Simulation summary

| crystal | symmetry | theory | result |
|---|---|---|---|
| trigonal MoWNbO9 | P3m1 | PET-OMat-S (machine-learned potential) | volume of the conventional unit cell (12 atoms) 178.2 Å³ |
| Sc2Au2CdCu | I4/mmm | HSE | volume of the conventional unit cell 437.6 Å³; number of formula units Z 4; volume per atom 18.23 Å³ |
| W3GaC2 | P63/mmc | LDA | volume of the conventional unit cell 144.7 Å³; number of atoms in the cell 12; volume per atom 12.06 Å³ |
| Bi2SSe2 | C2/m | rVV10 | volume of the conventional unit cell (Z = 4) 595.6 Å³ |